With r²SCAN+rVV10, we obtain for CaBaAs₂ [P6̄m2, hexagonal] an electron effective mass m_n* (density of states) of 0.37 m0, an effective density of states in the conduction band at 300 K of 5.7e+18 cm^-3, an energy separation between the two lowest conduction bands of 2.30 eV, a hole eff. mass of 0.75 m0, a hole density-of-states effective mass of 1.1 m0 and a 300 K effective density of valence-band states N_V of 3e+19 cm^-3.
With r2SCAN, we obtain for NaIF₄ [I4/mcm, tetragonal] an electron effective mass m_n* (density of states) of 1.2 m0, an effective density of states in the conduction band at 300 K of 3.3e+19 cm^-3, an energy separation between the two lowest conduction bands of 0.11 eV, a hole eff. mass of 22 m0, a hole density-of-states effective mass of 26 m0 and a 300 K effective density of valence-band states N_V of 3.3e+21 cm^-3.